Simulation summary

Compound; Space group; Functional; Remark; Result
GaAuSe2; Pna2_1; PBEsol; -; unit cell volume (16 atoms) 387.0 Å³
In5FeY; P4/mmm; PET-OMat-S (machine-learned potential); not the ground state; "unit cell volume 161.6 Å³; number of atoms in the cell 7"
CuSrO2; Cmcm; MACE-MPA-0 (machine-learned potential); -; "unit cell volume 235.7 Å³; number of formula units Z 4; volume per atom 14.73 Å³"
GaSeCl; P2_1/m; HSE06+D3; -; "unit cell volume (Z = 2) 167.5 Å³; volume per atom 27.91 Å³"
AlB3P2As2; Cmm2; PET-OMat-S (machine-learned potential); -; volume of the conventional unit cell (Z = 2) 242.0 Å³
Rb3Mg2US6; C2/m; r2SCAN+rVV10; -; "cell volume 596.9 Å³; number of atoms in the cell 24"
rhombohedral KNbO3; R3m; PBEsol; -; "cell volume (hexagonal axes) 192.6 Å³; number of atoms in the cell 15; volume per atom 12.84 Å³"
half-Heusler MgPtSb; F-43m; vdW-DF-cx; -; "unit-cell volume 249.6 Å³; number of atoms in the cell 12"
MnTlSeF2; P4/mmm; r2SCAN; -; "unit cell volume 92.40 Å³; number of atoms in the cell 5"
MoTa3N4; P-6m2; LAK; -; "unit cell volume 87.32 Å³; number of formula units Z 1"
BiKSSe; R3m; r2SCAN; -; "volume of the conventional unit cell (hexagonal axes) 346.6 Å³; number of atoms in the cell 12"
PtTaSi; F-43m; PBE; -; unit-cell volume (Z = 4) 216.1 Å³
Hg2AsF6; P2_1/c; r2SCAN; -; "unit cell volume 616.3 Å³; number of atoms in the cell 36"
AgIrSr2C; P4/mmm; r2SCAN; -; unit cell volume (Z = 1) 117.0 Å³
V2Ru4GaSi; P42/mmc; r2SCAN; -; "unit-cell volume 209.7 Å³; number of formula units Z 2"
NaBiSn2O6; C2/m; PBEsol; -; "unit cell volume (20 atoms) 327.0 Å³; volume per atom 16.35 Å³"
PbW3; Pm-3n; AM05; -; "conventional cell volume 134.4 Å³; number of atoms in the cell 8"
CaBaSe6; Amm2; HSE06; -; "unit cell volume 505.0 Å³; number of formula units Z 2; volume per atom 31.56 Å³"
WSSe; P-6m2; PBE+D3(BJ); -; "volume of the unit cell 111.5 Å³; number of formula units Z 2"
silicon; -; CHGNet 0.3.0 (machine-learned potential); -; "cell volume 162.9 Å³; number of atoms in the cell 8; volume per atom 20.36 Å³"
Mg; Fm-3m; PBEsol; -; conventional cell volume (4 atoms) 90.46 Å³
NaC; I41/acd; PET-OMAD-S (machine-learned potential); -; "cell volume V (Z = 16) 565.5 Å³; volume per atom 17.67 Å³"
Mg3CdSeTe3; Amm2; HSE06; -; volume of the unit cell (16 atoms) 515.9 Å³
Ge5SSeTe3; Cm; PBEsol; -; "cell volume V 479.4 Å³; number of formula units Z 2; volume per atom 23.97 Å³"
Ge4SeSTe2; I-4; SevenNet-l3i5 (machine-learned potential); -; "unit-cell volume 436.6 Å³; number of formula units Z 2"
AgPd(IO3)3; P-1; revPBE+D3; -; "volume of the conventional unit cell (Z = 2) 437.9 Å³; volume per atom 15.64 Å³"
Al4SrBaO8; P1; rigid-ion Morse (force field); -; "conventional cell volume (14 atoms) 194.5 Å³; volume per atom 13.89 Å³"
AlLaSi; P-6m2; PBEsol; -; "cell volume 66.77 Å³; number of formula units Z 1; volume per atom 22.25 Å³"
AlGaSe3; Cmc2_1; r2SCAN+D3(BJ); -; "cell volume (20 atoms) 464.7 Å³; volume per atom 23.23 Å³"
iron(III) oxide-hydroxide; I2_12_12_1; r2SCAN+U; -; unit cell volume (16 atoms) 241.9 Å³
Cs4H4SeS3O16; P1; PBEsol; -; unit cell volume (28 atoms) 462.8 Å³
Al3Ga2As5; I-4m2; GFN1-xTB (tight binding); -; "unit cell volume 451.8 Å³; number of formula units Z 2"